Calculated properties

| Formula | Symmetry | System | Theory | Result |
|---|---|---|---|---|
| Pd₈Ge(301) slab | I4/mmm, tetragonal | - | r2SCAN meta-GGA | E_ads(H) from r2SCAN -0.64 eV; CO adsorption energy (r2SCAN) -2.048 eV; E_ads(H) − E_ads(CO) (r²SCAN) 1.41 eV |
| Pd₆Ag₃Ge | P2₁/m, monoclinic | - | r2SCAN meta-GGA | E_ads(H) from r2SCAN -0.58 eV; E_ads(S) from r2SCAN -1.337 eV; r2SCAN-calculated ΔΔE_ads(H − S) 0.76 eV |
| Ti₂NbGe₂(201) slab | P4/mbm, tetragonal | slab: large | r2SCAN meta-GGA | E_ads(H) from r2SCAN -1.29 eV |